P4/nmm CuMnAs(001) on I-42d CuInTe2(001); r2SCAN+rVV10; shortest interatomic distance across the interface: 2.54 angstrom; interface dipole (ID): -1.16 eV
Ca2Ni3P4 in P-4m2, #115; r²SCAN; PDOS(EF) of calcium 3d orbitals per eV per atom of Ca: 0.21; PDOS(EF) of nickel 3d orbitals per eV per atom of Ni: 0.63; PDOS(EF) of phosphorus 3p orbitals per eV per atom of P: 0.33
Ca3Cu2Ga7 in R-3m; r²SCAN; E_form: -0.42 eV/atom
RbK2Tb(PO4)2 in P-3m1; r²SCAN; NN P–O separation: 1.50 angstrom; NN Tb–O separation: 2.25 angstrom; NN K–O separation: 2.57 angstrom; NN Rb–O separation: 3.14 angstrom
NbCu3 in P4/mmm; LDA; average DOS within approximately ±0.2 eV of the Fermi level: 0.493 states/eV per atom; average Fermi velocity: 5.594 10⁵ m/s
Mg2Zn3S2Te3 in R3m, -2% uniaxial strain along [1-100]; GGA-PBEsol; electron band mass: 0.17 m0
Al2Te5 in C2/m, on the lattice of Tl2Te5; HSE06; average DOS within approximately ±0.2 eV of the Fermi level: 0.365 states/eV per atom
RbAcS2 in R-3m, #166; r2SCAN+rVV10 shifted to the HSE06 gap; direct absorption onset at α = 1 μm⁻¹: 3.87 eV; calculated absorption edge offset above Eg: 0.12 eV; direct absorption onset at α = 10 μm⁻¹: 4.03 eV; direct contribution to the absorption coefficient at 589 nm: 0.00 per μm; ideal PCE at 0.5 μm absorber thickness (direct transitions only): 0.1 %
Li2AgF3 in P-3m1, #164, external pressure of 4.5 GPa; LDA; optical transition energy (median): 8.386 eV
LaTa3O9 in Pnma, Ta vacancy, site 4a at 0 0 0; r2SCAN with HSE06 band edges; E_ZPL (hole capture, initial charge -2): 2.20 eV
ScIn3S6 in R3, #146; r²SCAN; maximum TSM electromechanical coupling k²: 0.3 %; highest e31,f under substrate clamping: 0.22 C m⁻²; maximum harvesting FOM (e31,f)²/(ε_0ε_r): 0.3 GPa
ScPtGe2As5 in C2/m; r2SCAN+rVV10; calculated density: 6.58 g cm⁻³; energy above the convex hull of competing phases: 72 meV/atom; E_coh per atom: 4.26 eV/atom; electronic density of states at the Fermi level N(EF): 0.10 per eV per atom
HfCu4Zn4 in I4/mmm, #139; r²SCAN; PDOS(EF) of hafnium 5d orbitals per eV per atom of Hf: 0.98; PDOS(EF) of copper 3d orbitals per eV per atom of Cu: 0.11; PDOS(EF) of zinc 3d orbitals per eV per atom of Zn: 0.009
Nb2PtBe2 in P4/mbm, #127; r²SCAN; lightness (L*): 79; CIE a*: 0.00; CIE 1976 b* coordinate: -2; metric chroma C*ab: 2
Pt5Cu2Au in Pbam, #55; r²SCAN; absorption cross section per unit volume of a small sphere in water from 400 to 700 nm: 15 μm²/μm³; absorption cross section per unit volume of a small sphere in water from 700 to 1350 nm: 2.7 μm²/μm³
Ba3In2Sn9 in Immm, #71; r²SCAN; imaginary part of the interband dielectric function at 3 eV: 15; imaginary part of the interband dielectric function at 5 eV: 4.1